DFT results

compound	symmetry	system	theory	result
Ca2HgNAs	P4/mmm	-	DFT (r2SCAN)	lowest optical phonon frequency at Γ (imaginary shown as negative) 11.04 1/cm
HfCu8In3	R3m	-	DFT (r2SCAN)	Hf 5d electron count per atom (filled states) 3.2; band center ε_5d − EF of occupied Hf states -3.07 eV; Cu 3d electron count per atom (filled states) 9.7; band center ε_3d − EF of occupied Cu states -3.46 eV; In 5s electron count per atom (filled states) 1.2; band center ε_5s − EF of occupied In states -6.35 eV
CoPd2Au	P4/mmm	-	DFT (r2SCAN)	cell volume per atom 14.7 Å3/atom
Ga5Al2PAs6	R3m	-	HISS+SOC	cell volume per atom 22.1 Å3/atom
Chevrel-phase YbMo6S8	-	-	DFT (r2SCAN)	L* value 73; redness (a*) -3; b* 7; colour coordinate C* (CIELAB) 7
NiIr2F9	P321	-	DFT (r2SCAN)	magnetization M 0.25 Bohr magnetons per atom
C17H10BrNO4	P2_1	-	hybrid DFT (HSE06)	computed lowest direct bandgap 3.57 eV; computed band gap with SOC 3.49 eV
SrMg2Ag	Cmcm	-	DFT (r2SCAN)	a-axis plasma energy 5.0 eV; ħω_p,b 3.6 eV; plasma energy along the c axis 4.8 eV
NaLiZnSe2(010) slab	C2/m	4.0 Å film	AM05	surface electron affinity 2.21 eV
C9H9N3O5	P2_1	-	r2SCAN+rVV10	formation energy per atom -0.20 eV per atom
Y6Sn2ON	Fm-3m	-	DFT (r2SCAN)	Vzz at the Y nucleus -11.0 ×10²¹ V/m²; Y quadrupolar asymmetry parameter ηQ 0.00; Vzz at the Sn nucleus 0.00 ×10²¹ V/m²; Vzz at the O nucleus 0.00 ×10²¹ V/m²; Vzz at the N nucleus 0.00 ×10²¹ V/m²
gamma-copper(II) molybdate	P-1	-	DFT (r2SCAN)	single-axis rms displacement u_rms (Cu, 0 K) 0.042 Å; single-axis rms displacement u_rms (Mo, 0 K) 0.034 Å; single-axis rms displacement u_rms (O, 0 K) 0.062 Å